Calculated properties

[DFT (PBEsol)] Cs2GeCl5I [I4mm], +0.75% (110) biaxial strain (remark: doubtful): ε_∞ (isotropic average) = 3.394, isotropically averaged refractive index n(λ → ∞) = 1.842